With r²SCAN, we obtain for MgGeF6 (R-3) an elastic constant (C11) of 71.7 GPa, an elastic constant (C12) of -21.0 GPa, an elastic constant (C13) of 27.3 GPa, an elastic constant (C33) of 112 GPa, an elastic constant (C44) of 58.3 GPa and an elastic constant (C14) of -25.0 GPa.